Simulation summary

TlAlPo2 [I4/mcm], +4.5% biaxial strain in the (001) plane; PET-MAD-S 1.6 (machine-learned potential); volume: 37.0 Å³ per atom